Calculated properties

Bi2W3O10(TeO3)2 (No. 15)
functional: r²SCAN
bismuth 6s occupation number per atom: 1.8
occupied Bi 6s band center relative to the valence band maximum: -7.55 eV
bismuth 6p occupation number per atom: 1.2
occupied Bi 6p band center relative to the valence band maximum: -3.73 eV
tungsten 5d occupation number per atom: 3.1
occupied W 5d band center relative to the valence band maximum: -4.26 eV

BaSrPtAu (P3m1)
functional: r²SCAN
density of states at the Fermi energy: 0.41 per eV per atom

Ti2CuPb (No. 123)
functional: AM05
remark: without LO-TO splitting
ω_max(Γ): 289 cm-1

Cu2TeF6 (No. 162)
functional: HSE06
wavenumber of the lowest-lying optical phonon at the Brillouin zone centre (negative if imaginary): -197.0 cm-1

FeCo2Pt8 (C2/m)
functional: r²SCAN + SOC
spin contribution to the magnetization: 0.76 T

Nb2Ru5GaB2 (P4/mbm)
functional: r²SCAN
partial DOS of Nb 4d states at E_F per eV and Nb atom: 0.58
partial DOS of Ru 4d states at E_F per eV and Ru atom: 0.50
partial DOS of Ga 4s states at E_F per eV and Ga atom: 0.008
partial DOS of Ga 4p states at E_F per eV and Ga atom: 0.11
partial DOS of B 2p states at E_F per eV and B atom: 0.075

ordered AlAs0.4P0.6 (No. 160)
functional: r²SCAN+D3(BJ)-ATM
remark: doubtful: it includes the strain energy of another functional's geometry
formation energy from the elements: -0.7 eV per atom

Zr2PdCu3In2 (P-4m2)
functional: r²SCAN
energy below which phonons contribute half of the electrical resistivity at 77 K: 9.6 meV